[r²SCAN+rVV10] K2NbBr2Cl4 [C2/m]: quadrupole coupling size (Nb) = 89.5 MHz, highest NQR line (Nb) = 14.6 MHz, field gradient Vzz (Br) = 16.3 ×10²¹ V/m², field gradient's asymmetry (Br) = 0.45, quadrupole coupling size (Br) = 122 MHz, highest NQR line (Br) = 62.8 MHz